Calculated properties

Task: estimate the r2SCAN meta-GGA result for SrLa2Rh9 [R-3m].
Answer: absorption of a small sphere in water (400 to 700 nm) 13 μm²/μm³ and absorption of a small sphere in water (700 to 1350 nm) 3.5 μm²/μm³

Q: What does r²SCAN with spin–orbit coupling give for Sn$_{2}$OF$_{2}$ [C2/m]?
A: The valence spin splitting is 0.00 meV, the valence spin splitting coefficient α is 0.00 eV Å, the conduction spin splitting is 0.00 meV and the conduction spin splitting coefficient α is 0.00 eV Å.

Q: What does r²SCAN with HSE06 band edges give for a Mo antisite on the Sr site in scheelite-type strontium molybdate(VI)?
A: The zero phonon line (electron capture at charge +2) is 2.74 eV, the relaxation energy (electron capture at charge +2) is 1.41 eV, the mean phonon energy (electron capture at charge +2) is 35 meV, the lower bound on the Huang Rhys factor (electron capture at charge +2) is 40.6, the classical barrier to nonradiative capture (electron capture at charge +2) is 0.31 eV and the emission peak if radiative (electron capture at charge +2) is 1.33 eV.

Q: What does r2SCAN meta-GGA give for Hf$_{4}$EuLa$_{3}$O$_{14}$ [R-3m]?
A: The site moments (Eu) is 5.98 μB.

Task: estimate the HSE06 hybrid DFT result for substitutional Zr on the Nd site in matlockite-type neodymium oxide chloride (remark: 4f levels left out).
Answer: transition level above valence band (+1/0) 4.45 eV, transition level below conduction band (+1/0) 1.61 eV, transition level above valence band (0/-1) 6.04 eV and transition level below conduction band (0/-1) 0.03 eV

Task: estimate the r2SCAN meta-GGA result for In$_{2}$AgMg$_{2}$ [Amm2].
Answer: interband ε2 (0.5 eV) 83, interband ε2 (0.75 eV) 45, interband ε2 (1 eV) 40, interband ε2 (1.25 eV) 29, interband ε2 (1.5 eV) 29 and interband ε2 (2 eV) 24

Task: estimate the r2SCAN meta-GGA result for CdAu$_{2}$Li$_{4}$Ge [P-4m2].
Answer: nearest neighbours (Au–Ge) 2.65 Å, nearest neighbours (Li–Au) 2.65 Å, nearest neighbours (Li–Li) 2.68 Å and nearest neighbours (Li–Cd) 2.80 Å

Task: estimate the r²SCAN+rVV10 with HSE06 band edges result for S on F's site in C15H13F [Cc].
Answer: zero phonon line (hole capture at charge -1) 2.42 eV, relaxation energy (hole capture at charge -1) 0.14 eV, mean phonon energy (hole capture at charge -1) 96 meV, emission peak if radiative (hole capture at charge -1) 2.29 eV and emission width at 300 K (hole capture at charge -1) 0.28 eV

Q: What does r2SCAN meta-GGA give for Mg$_{23}$La$_{6}$Ge [Fm-3m]?
A: The electrons per atom (filled shells, Ge 4p) is 3.0 and the band centre from the Fermi level (filled shells, Ge 4p) is -1.41 eV.

Task: estimate the r²SCAN+rVV10 result for USc$_{2}$Tl$_{2}$S$_{6}$ [C2/m].
Answer: sizes of spin moments (with spin-orbit coupling, U) 1.73 μB

Q: What does HSE06 hybrid DFT give for a (001)-oriented surface of Al$_{3}$AgAs$_{2}$Se$_{2}$ [P-4m2] (terminated by half a layer of Ag, with Se beneath, from the bulk band edges)?
A: The surface ionization energy is 5.3 eV.

Task: estimate the PET-OMat-S (machine-learned potential) result for Mg4PdTl [I422].
Answer: shear modulus (Hill average) 12.69 GPa, Young's modulus (Hill average) 35.24 GPa, elastic constant C11 59.63 GPa, elastic constant C12 55.00 GPa, elastic constant C13 36.08 GPa and elastic constant C33 104.9 GPa

Q: What does HSE06 on a learned potential's paths give for diffusion of interstitial Ca in dicalcium germanate [Pnma] (ion charge: 2, path: the easiest)?
A: The migration barrier is 0.44 eV.

Task: estimate the r²SCAN+rVV10 result for C20H17F5N2O2 [P1].
Answer: elastic constant (C24) -3.4 GPa, elastic constant (C25) 1.9 GPa, elastic constant (C26) 0.0 GPa, elastic constant (C34) -0.4 GPa, elastic constant (C35) 0.6 GPa and elastic constant (C36) -0.2 GPa

Task: estimate the r2SCAN meta-GGA result for Zn$_{7}$MgSe$_{8}$ [F-43m].
Answer: strongest infrared line 198 cm-1, strongest infrared line's intensity 1491 km/mol, total infrared intensity 3009 km/mol and highest polar longitudinal frequency 320 cm-1

Q: What does r²SCAN with spin–orbit coupling give for BiCa$_{4}$SbS [I4mm] (remark: The undoped crystal's own electrons and holes change the coefficient by 10 μV/K or more up to 10¹⁸ per cm³ at 900 K, and the second set's often at heavier doping and lower temperature too. Those values hang on the gap, and on giving electrons and holes the same relaxation time. r2SCAN usually makes a gap too narrow)?
A: The undoped conductivity over relaxation time (600 K) is 0.0010 ×10¹⁸ per Ω m s and the undoped conductivity over relaxation time (900 K) is 0.029 ×10¹⁸ per Ω m s.

Task: estimate the r2SCAN meta-GGA result for Ir$_{3}$Y$_{2}$Si$_{5}$ [Ibam].
Answer: interband ε2 (3 eV) 12 and interband ε2 (5 eV) 11

Task: estimate the r2SCAN meta-GGA result for Au4InSnBi2 [Imma].
Answer: electrons per atom (filled shells, Sn 5s) 1.7, band centre from the Fermi level (filled shells, Sn 5s) -7.12 eV, electrons per atom (filled shells, Sn 5p) 2.6, band centre from the Fermi level (filled shells, Sn 5p) -3.43 eV, electrons per atom (filled shells, Bi 6s) 1.9 and band centre from the Fermi level (filled shells, Bi 6s) -10.99 eV

Task: estimate the r2SCAN meta-GGA result for MoSi$_{2}$ on 6H-SiC (000-1).
Answer: interface energy 2.50 J/m²

Q: What does r²SCAN+rVV10 give for SnMg$_{2}$Cs$_{2}$Te$_{4}$ [C2/m]?
A: The nearest neighbours (Mg–Te) is 2.72 Å, the nearest neighbours (Sn–Te) is 3.22 Å and the nearest neighbours (Cs–Te) is 3.84 Å.

Task: estimate the r2SCAN meta-GGA result for TaRu7 [P-6m2].
Answer: thermal expansion at 300 K (a) 5.6 ppm/K, thermal expansion at 300 K (b) 5.6 ppm/K and thermal expansion at 300 K (c) 8.7 ppm/K

Task: estimate the r2SCAN meta-GGA result for Zn$_{2}$Au$_{4}$ZrSc$_{2}$ [Amm2].
Answer: states at Fermi level with spin-orbit coupling 0.58 per eV per atom

Q: What does r²SCAN with spin–orbit coupling give for Ni$_{4}$Ti$_{2}$ZrSb$_{4}$ [I-42m] (remark: The undoped crystal's own electrons and holes change the coefficient by 10 μV/K or more up to 10¹⁸ per cm³ at 600 K and up to 10¹⁹ at 900 K, and the second set's often at heavier doping and lower temperature too. Those values, of which some even have their sign reversed, hang on the gap, and on giving electrons and holes the same relaxation time. HSE06 gives these bands a gap of 0.92 eV)?
A: The undoped conductivity over relaxation time (a, 600 K) is 0.0059 ×10¹⁸ per Ω m s, the undoped conductivity over relaxation time (a, 900 K) is 0.14 ×10¹⁸ per Ω m s, the undoped conductivity over relaxation time (c, 600 K) is 0.011 ×10¹⁸ per Ω m s and the undoped conductivity over relaxation time (c, 900 K) is 0.24 ×10¹⁸ per Ω m s.

Q: What does DFT (PBEsol) give for BeCd$_{2}$SSe$_{2}$ [P3m1]?
A: The hole mass (harmonic mean over directions) is 0.294 m_e, the shear modulus (Hill average) is 19.62 GPa, the Young's modulus (Hill average) is 53.05 GPa, the elastic constant C11 is 82.56 GPa and the elastic constant C12 is 41.81 GPa.

Q: What does HSE06 with spin–orbit coupling give for free holes in weberite (Na2MgAlF7) (remark: The holes are so heavy that they may hop rather than move in bands, which the calculation assumes)?
A: The Seebeck coefficient at 900 K (doping 1e+18 per cm³) is 892 μV/K, the Seebeck coefficient at 900 K (doping 1e+19 per cm³) is 694 μV/K, the Seebeck coefficient at 900 K (doping 1e+20 per cm³) is 495 μV/K and the Seebeck coefficient at 900 K (doping 1e+21 per cm³) is 298 μV/K.

Task: estimate the r2SCAN meta-GGA result for YPtAl3 [P21/m].
Answer: electrons per atom (filled shells, Y 4d) 2.2, band centre from the Fermi level (filled shells, Y 4d) -2.10 eV, electrons per atom (filled shells, Pt 5d) 9.0, band centre from the Fermi level (filled shells, Pt 5d) -4.56 eV, electrons per atom (filled shells, Al 3p) 2.2 and band centre from the Fermi level (filled shells, Al 3p) -3.53 eV

Q: What does r2SCAN meta-GGA give for AlInN$_{2}$ [Pmc2$_{1}$] (T = 600 K)?
A: The frequency below which heat is carried (50%) is 77 cm-1 and the frequency below which heat is carried (90%) is 277 cm-1.

Q: What does r2SCAN meta-GGA give for Cs2Mn3Te4 [Ibam]?
A: The Curie Weiss temperature is -1040 K.

Task: estimate the r²SCAN+rVV10 shifted to the HSE06 gap result for URbOS$_{2}$ [P2$_{1}$/m].
Answer: refractive index at 589 nm (at 32° from a) 1.95, refractive index at 589 nm (at 47° from c) 2.09 and refractive index at 589 nm (along b) 2.23

Task: estimate the r2SCAN meta-GGA result for Al$_{4}$Au$_{3}$MgSr$_{2}$ [P-4m2].
Answer: mean Bader basin volume (Sr) 19.1 Å³, mean Bader basin volume (Mg) 7.7 Å³, mean Bader basin volume (Au) 37.1 Å³ and mean Bader basin volume (Al) 15.1 Å³

Q: What does DFT-LDA give for CrTiZr$_{2}$Hf$_{4}$N$_{4}$ [Imm2]?
A: The net moment is 0.0 μB/atom.

Task: estimate the r2SCAN meta-GGA result for Rh$_{8}$Y$_{3}$Sr [R3m].
Answer: interband ε2 (0.5 eV) 56, interband ε2 (0.75 eV) 64, interband ε2 (1 eV) 55, interband ε2 (1.25 eV) 54, interband ε2 (1.5 eV) 50 and interband ε2 (2 eV) 18